Calculated properties

DFT (PBEsol) predicts that RuO2 [C2/m, monoclinic] has a unit cell volume of 197.9 Å³ and a number of atoms in the cell of 18.

DFT-LDA predicts that Zr6C2N [P-31m, trigonal] has a unit cell volume (Z = 1) of 145.3 Å³.

r2SCAN meta-GGA gives Li2ZnGe [F-43m, cubic] a unit cell volume (16 atoms) of 226.7 Å³ and a volume per atom of 14.17 Å³.

r2SCAN meta-GGA predicts that IrPt3Ni3 [R-3, rhombohedral] has a unit cell volume (hexagonal axes, Z = 6) of 560.1 Å³ and a volume per atom of 13.34 Å³.

DFT (PBE) predicts that half-Heusler TiPtSn has a unit cell volume (12 atoms) of 241.2 Å³.

r2SCAN+rVV10 gives Mg2VSe4F [C2/m, monoclinic] a unit cell volume (96 atoms) of 1805 Å³.

HSE06 hybrid DFT predicts that Rb2PdF6 [Fm-3m, cubic] has a unit cell volume (36 atoms) of 662.9 Å³.

MACE-MPA-0 (machine-learned potential) predicts that MgZnO2 [Pmn2_1, orthorhombic] has a unit cell volume of 98.05 Å³ and a number of formula units Z of 2.

PET-OMat-S (machine-learned potential) gives LuRu2GaC [Cmcm] a unit cell volume of 300.2 Å³ and a number of formula units Z of 4.

r2SCAN meta-GGA predicts that MgGa2GeP4 [Pc] has a unit cell volume of 338.9 Å³, a number of atoms in the cell of 16 and a volume per atom of 21.18 Å³.

r2SCAN meta-GGA predicts that CsLi2YO3 [P6_3mc, hexagonal] has a unit cell volume of 204.1 Å³ and a number of formula units Z of 2.

DFT (PBEsol) gives Ag2As2S3Te2Se [Cm, monoclinic] a unit cell volume of 465.0 Å³ and a number of formula units Z of 2.

PET-OMAD-S (machine-learned potential) gives ScCu2 [I4/mmm, tetragonal] a unit cell volume of 87.15 Å³, a number of formula units Z of 2 and a volume per atom of 14.52 Å³.

HSE06 hybrid DFT gives HfSi [Fm-3m, cubic] a unit cell volume (8 atoms) of 151.1 Å³.

MEAM (force field) gives Mn2Fe2Co [Cm, monoclinic] a unit cell volume (Z = 2) of 118.4 Å³.

r2SCAN meta-GGA predicts that CsPr3Ru6Ir2Si6As2 [P-4m2] has a unit cell volume (Z = 1) of 386.0 Å³ and a volume per atom of 19.30 Å³.